{"formula": "CaIn2F8", "sg": "C2/m", "case": "interstitial H, in the growth that favours it most", "xc": "r2SCAN with HSE06 band edges", "formation energy with Fermi level at valence band top (charge +1) [eV]": -3.91, "formation energy with Fermi level at valence band top (charge 0) [eV]": 1.49, "formation energy with Fermi level at valence band top (charge -1) [eV]": 7.82}
{"formula": "AgSbF6", "sg": "Fm-3m", "xc": "r²SCAN", "mean Bader charge (Ag) [e]": 0.92, "mean Bader charge (Sb) [e]": 3.39, "mean Bader charge (F) [e]": -0.72}
{"formula": "IrPtGeSi", "sg": "Pmn2₁, orthorhombic", "xc": "BEEF-vdW", "volume [Å³/atom]": 15.7}
{"formula": "BaZn₂AlSn", "sg": "I4mm, tetragonal", "xc": "rMS-RPBEl", "remark": "doubtful: it includes the strain energy of another functional's geometry", "formation energy [eV/atom]": -0.32}
{"formula": "wilhelmkleinite (ZnFe₂(AsO₄)₂(OH)₂)", "xc": "r2SCAN+U", "Neel temperature [K]": 68, "mean field temperature [K]": 155, "Curie Weiss temperature [K]": -194, "magnon bandwidth [meV]": 17, "fastest magnon speed [km/s]": 8.3, "slowest magnon speed [km/s]": 0.88}
{"formula": "NaBS₂O₈", "sg": "P2/c, monoclinic", "case": "at 300 K", "xc": "r²SCAN", "lattice thermal conductivity within one 100 nm grain (b) [W/(m K)]": 0.79}
{"formula": "Cs₂OsO₂F₄", "sg": "I4/mmm, tetragonal", "xc": "r²SCAN", "electron density of states mass [m_e]": 7.4, "effective density of conduction states at 300 K [per cm³]": 5e+20, "distance to the next conduction band [eV]": 0.00, "hole mass [m_e]": 41, "hole density of states mass [m_e]": 31, "effective density of valence states at 300 K [per cm³]": 4.2e+21}
{"formula": "CsLuSSe", "sg": "R3m, rhombohedral", "xc": "DD-RSH-CAM", "theoretical smallest direct gap [eV]": 3.740}
{"formula": "AgGa₂Al₉", "sg": "P4/mmm, tetragonal", "xc": "r²SCAN", "resistivity times mean free path along worst axis [×10⁻¹⁶ Ω m²]": 8.87}
{"formula": "La₅ON₄", "sg": "Immm, orthorhombic", "xc": "r²SCAN", "shear modulus [GPa]": 69.4, "Young's modulus [GPa]": 177, "Poisson ratio": 0.28, "density [g/cm³]": 6.95, "hydrostatic bulk modulus [GPa]": 131, "universal anisotropy index": 0.01}
{"formula": "Hf₂Ti₂N₅", "sg": "Cmcm, orthorhombic", "case": "double counting: following, bands: r2scan, kelvin: 600, wavelength: 5000", "xc": "r2SCAN+DMFT at 600 K with no U on the anions, paramagnetic, from the conductivity under 0.5 eV", "plasma energy of the conductivity under 0.5 eV by DMFT [eV]": 2.90}
{"formula": "Pt₂Cu₅", "sg": "C2/c, monoclinic", "case": "(001) surface plane, 10.2 Å film", "xc": "HSE06", "theoretical band gap [eV]": 0.00}
{"formula": "alpha-MgPd₃", "sg": "I4/mmm, tetragonal", "xc": "r²SCAN", "percent change of axes for 1 percent of volume (a)": 0.33, "percent change of axes for 1 percent of volume (c)": 0.35}
{"formula": "MgSn₂P₂", "sg": "Cmc2₁, orthorhombic", "xc": "vdW-DF3-opt2", "volume [Å³/atom]": 24.5}
{"formula": "CuAlTe2", "sg": "I-42d", "case": "(110) surface", "xc": "r²SCAN", "surface energy [J/m2]": 0.39}
{"formula": "Ag2MnCr2Se6", "sg": "C2/m", "xc": "r²SCAN", "largest spin moment within a sphere [μB]": 3.43}
{"formula": "CdZnSe2", "sg": "I-42d", "xc": "PBEsol", "lowest optical phonon at the zone centre (negative if imaginary) [cm⁻¹]": 49.06, "mean lattice thermal conductivity at 300 K [W/(m K)]": 6.077, "lattice thermal conductivity across the c axis at 300 K [W/(m K)]": 6.215, "lattice thermal conductivity along the c axis at 300 K [W/(m K)]": 5.799, "mean lattice thermal conductivity at 300 K with a single isotope of each element [W/(m K)]": 6.190}
{"formula": "Na₄Ag₂SbP", "sg": "Amm2, orthorhombic", "xc": "r²SCAN", "formation energy [eV/atom]": -0.43}
{"formula": "Cd₂Zn₂Te₃Se", "sg": "C2, monoclinic", "case": "(111̄) surface plane", "xc": "r²SCAN", "surface energy [J/m2]": 0.30}
{"formula": "BaSr2Mn2Si4O14", "sg": "C2", "xc": "r2SCAN+U", "other spins edge below the valence band top [eV]": 0.69, "other spins edge above the conduction band bottom [eV]": 1.80}
{"formula": "Ca₂Pt₄GeAs₃", "sg": "P4̄m2, tetragonal", "xc": "r²SCAN", "nearest neighbours (Pt–As) [Å]": 2.44, "nearest neighbours (Pt–Ge) [Å]": 2.52, "nearest neighbours (Ca–As) [Å]": 3.28}
{"formula": "A15 W(111) deposited on trigonal Pr₂O₂Se(0001)", "xc": "r2SCAN+rVV10", "remark": "this method failed a lab check: work of separation", "work of separation [J/m²]": 3.07}
{"formula": "ErPt₂Si₂", "sg": "I4/mmm, tetragonal", "xc": "r²SCAN", "remark": "4f moments left out", "net magnetic moment [μB/atom]": 0.00}
{"formula": "YbLa₂O₄I", "sg": "P4/mmm, tetragonal", "case": "+2% biaxial strain in the (001) plane", "xc": "HSE06", "remark": "4f levels left out", "theoretical smallest direct gap [eV]": 3.936, "energy relative to the unstrained cell [meV/atom]": 9.462, "mean in-plane stress, positive in tension [GPa]": 3.830}